Calculated properties

Within rev-vdW-DF2, trigonal ScGe2SbTe5 [P3m1] is found to have a unit-cell volume of 262.3 Å³, a number of formula units Z of 1 and a volume per atom of 29.15 Å³. tetragonal Fe4CoSb4 [I4/m] was studied in r2SCAN, where its unit cell volume equals 339.5 Å³, its number of formula units Z equals 2 and its volume per atom equals 18.86 Å³. trigonal PbSn2SSe2 [P-3m1] was studied in PBEsol, where its unit-cell volume (Z = 1) equals 156.4 Å³. Within r2SCAN+rVV10, MgCdSi2As4 [I-4] is found to have a unit-cell volume of 373.9 Å³ and a number of atoms in the cell of 16. tetragonal ScAl2N3 [I-4m2] was studied in PBEsol, where its conventional cell volume equals 139.7 Å³, its number of atoms in the cell equals 12 and its volume per atom equals 11.65 Å³. Within r2SCAN, monoclinic NiAl [C2/m] is found to have a volume of the unit cell (20 atoms) of 252.6 Å³. cubic MgZrZn2 [Fm-3m] was studied in PBEsol, where its cell volume (16 atoms) equals 273.7 Å³. tetragonal CsSc16N16 [I4/mmm] was studied in r2SCAN, where its conventional cell volume equals 818.4 Å³ and its number of formula units Z equals 2. LiH [Fm-3m] was studied in LDA, where its cell volume equals 59.74 Å³ and its number of formula units Z equals 4. HfSiO4 [F-43m] was studied in r2SCAN, where its unit cell volume equals 556.6 Å³, its number of formula units Z equals 4 and its volume per atom equals 23.19 Å³. Within LDA, PbZn3Se2Te2 [Amm2] is found to have a volume of the unit cell (16 atoms) of 424.5 Å³. tetragonal Cu2ScAlSe4 [I-42m] was studied in HSE06, where its cell volume (Z = 2) equals 371.4 Å³. trigonal Cs3Tl2Cl9 [P-3m1] was studied in r2SCAN+rVV10, where its cell volume equals 424.2 Å³ and its number of formula units Z equals 1. trigonal InGaN2 [P3m1] was studied in vdW-DF, where its unit-cell volume (4 atoms) equals 58.74 Å³ and its volume per atom equals 14.69 Å³. Within r2SCAN, MgHgZn2Te2Se2 [P1] is found to have a unit cell volume of 225.2 Å³, a number of formula units Z of 1 and a volume per atom of 28.15 Å³. orthorhombic ZnMo2O4 [Pbcm] was studied in r2SCAN+U, where its unit cell volume equals 345.2 Å³ and its number of formula units Z equals 4. triclinic GaSn3As5 [P1] was studied in r2SCAN+rVV10, where its cell volume (Z = 4) equals 950.4 Å³ and its volume per atom equals 26.40 Å³. Within SCAN, GaN is found to have a unit cell volume (Z = 2) of 45.60 Å³ and a volume per atom of 11.40 Å³. Within r2SCAN, rhombohedral Ca2Pd3Al [R-3m] is found to have a unit-cell volume (hexagonal axes) of 339.3 Å³ and a number of atoms in the cell of 18. Hf2ZrMo [P4/mmm] was studied in r2SCAN, where its cell volume (Z = 1) equals 82.28 Å³. Within HSE06, cubic ScZrRuIr [F-43m] is found to have a unit cell volume (Z = 4) of 269.9 Å³. orthorhombic La2Mg3Ge3 [Pnma] was studied in r2SCAN, where its conventional cell volume equals 807.7 Å³, its number of formula units Z equals 4 and its volume per atom equals 25.24 Å³. Within r2SCAN, monoclinic Ta3Si4C5Ge2 [Cm] is found to have a conventional cell volume of 382.4 Å³ and a number of atoms in the cell of 28. C40 TaSi2 was studied in PBEsol, where its volume of the unit cell equals 129.3 Å³ and its number of atoms in the cell equals 9.